DFT results

| crystal | symmetry | case | expt. | functional | remark | result |
|---|---|---|---|---|---|---|
| Zn₃BeO₄ | Pmn2₁, no. 31 | N_O, Wyckoff site 4b, x = 0.22, y = 0.68, z = 0.6 | - | r2SCAN with HSE06 band edges | - | PL band width W(300 K) for hole capture by the -1 state 0.49 eV |
| RbVO2(HPO4) | Pbca | - | - | r2SCAN shifted to the HSE06 gap | - | static index of refraction (electronic only) 1.78; optical dielectric constant 3.17; refractive index at a wavelength of 589 nm 1.83; long-wavelength refractive-index anisotropy 0.167; birefringence at 589 nm 0.202; Abbe's number 21 |
| Ta₂Se | P4/nmm, no. 129 | - | - | r2SCAN+rVV10 | - | area-normalized exfoliation energy 33.8 meV Å⁻²; exfoliation energy E_exf 64 meV atom⁻¹; Fermi-level DOS of the isolated layer 0.75 per eV per atom; single-layer work function Φ 3.73 eV; layer thickness between outermost atomic planes 7.21 Å |
| C12H16Cl4CuN2 | C2/c | - | - | r2SCAN+rVV10 shifted to the HSE06 gap | - | E_onset (direct absorption, α = 1/μm) 3.00 eV; computed absorption edge offset above E_g 0.00 eV; E_onset (direct absorption, α = 10/μm) 3.93 eV; direct absorption coefficient at 589 nm 0.00 per μm; ideal PCE at 0.5 μm absorber thickness (direct transitions only) 2.4 % |
| NaCdBi | P6₃mc, no. 186 | - | - | r2SCAN+rVV10 | - | Cd 4d partial density of states at the Fermi level per eV per Cd atom 0.001; Bi 6s partial density of states at the Fermi level per eV per Bi atom 0.001; Bi 6p partial density of states at the Fermi level per eV per Bi atom 0.032 |
| full-Heusler Ni₂HfSn | - | - | - | PBEsol with spin–orbit coupling | - | phonon energy at 50% accumulation of the 77 K electrical resistivity 8.3 meV |
| Si₀.₈₆Zr₀.₁₄O₀.₆₉N₀.₈₈ glass | - | - | - | r2SCAN+rVV10 | a learned potential made the glass | Cahill-Pohl minimum thermal conductivity at 300 K 1.3 W/m-K; Cahill-Pohl lower limit to the thermal conductivity at high T 1.7 W/m-K; longitudinal sound velocity v_l 7.89 km s⁻¹; transverse sound speed c_T 4.43 km s⁻¹ |
| amorphous Si56Ge23Na21 oxide | - | - | - | r2SCAN+rVV10 | a learned potential made the glass | material density 2.709 g/cm^3; modulus of elasticity in tension 52.647 GPa; mean cation coordination number 4.257; average bond length 1.853 Å; formation energy per atom (E_form) -2.558 eV/atom |
| FrTiVF₆ | Imma, no. 74 | - | - | r2SCAN+U | - | energy above hull (E_hull) 0.0 meV atom⁻¹; D_calc 4.81 g/cm^3; energy of formation including the spin-orbit interaction -3.363 eV/atom |
| half-Heusler yttrium palladium bismuthide | - | - | - | HSE06 with spin–orbit coupling | - | S (undoped, τ ∝ 1/DOS, 300 K) 219 uV/K; S (undoped, τ ∝ 1/DOS, 600 K) 138 uV/K; S (undoped, τ ∝ 1/DOS, 900 K) 109 uV/K |
| LaNi₄Ir | Cmmm, no. 65 | - | - | r2SCAN meta-GGA | - | density of states at the Fermi level with spin-orbit coupling 0.84 per eV per atom; binding energy per atom relative to free atoms (SOC included) 5.07 eV/atom |
| Cr₄TiSe₈ | P3̄m1, no. 164 | - | - | r2SCAN meta-GGA | - | rigidity modulus 35.4 GPa; modulus of elasticity in tension 85.6 GPa; Poisson's coefficient ν 0.21; D_calc 5.45 g/cm^3; bulk modulus 47.1 GPa; Ranganathan–Ostoja-Starzewski anisotropy index 0.33 |
| SrZr₄(AsO₄)₆ | R3̄, no. 148 | - | - | r2SCAN meta-GGA | without LO-TO splitting | highest-frequency Γ mode without LO–TO splitting 1000 cm⁻¹ |
| Ir₄Pt₆Ni₂CuAu₃ | P1, no. 1 | fixed Co₄Pt₆Ni₂CuAu₃ cell | - | HISS | - | computed band-gap energy 0.00 eV |
| Ba2AgN | R3m | - | - | r2SCAN+rVV10 | - | Ba 5p electron count per atom (filled states) 5.9; occupied Ba 5p band centre relative to the VBM -12.80 eV; Ag 4d electron count per atom (filled states) 9.9; occupied Ag 4d band centre relative to the VBM -4.12 eV; N 2p electron count per atom (filled states) 4.7; occupied N 2p band centre relative to the VBM -0.95 eV |
| Mg2ZnF6 | Pnnm | - | - | r2SCAN meta-GGA | - | energy above hull (E_hull) 45 meV atom⁻¹; cohesive energy 4.51 eV/atom; D_calc 3.66 g/cm^3 |
| CaBe₂P₂ | P3̄m1, no. 164 | - | - | r2SCAN meta-GGA | - | optical dielectric constant 8.61; ionic dielectric constant 5.57; refractive index 2.93; birefringence 0.090; below-gap reflectance 0.242; electronic contribution to the polarizability 13.7 Å³ per formula unit |
| CrSi | P213 | - | linear thermal expansion coefficient = 11.3 10⁻⁶/K (cubic) | r2SCAN meta-GGA | - | mean CLTE (100 K) 3.6 10⁻⁶/K; mean CLTE (200 K) 7.9 10⁻⁶/K; mean CLTE (300 K) 9.4 10⁻⁶/K; mean CLTE (400 K) 10.0 10⁻⁶/K; mean CLTE (500 K) 10.3 10⁻⁶/K; mean CLTE (700 K) 10.5 10⁻⁶/K |
| K₂CoP₄O₁₂ | Cc, no. 9 | - | - | r2SCAN+U | - | O 2p electron count per atom (filled states) 5.0; occupied O 2p band centre relative to the VBM -3.69 eV |
| Au₅In | R32, no. 155 | - | - | AM05 | doubtful: it includes the strain energy of another functional's geometry | formation energy -0.08 eV/atom |
| Mg₃HgTe₄ | P4̄3m, no. 215 | Hᵢ | - | HSE06 hybrid DFT | - | (+1/-1) thermodynamic transition level above the valence band edge 1.44 eV; (+1/-1) thermodynamic transition level below the conduction band edge 0.55 eV |
| MgSc2NbN4 | P2/m | - | - | r2SCAN meta-GGA | - | elastic tensor component C46 -4.5 GPa |
| pyrite-type RuS2 | Pa-3 | - | formation enthalpy = -48.1 kcal/mol, or -0.695 eV/atom (298 K) | BEEF-vdW, with its ensemble's spread | - | formation energy -0.51 eV/atom |
| strontium lutetium oxide | Cmcm, no. 63 | temp. 600 K | - | r2SCAN meta-GGA | - | median mean free path of heat-carrying phonons 12 nm; median velocity of the phonons responsible for heat conduction 2.5 km s⁻¹; median relaxation time τ of the heat carriers 4.5 ps |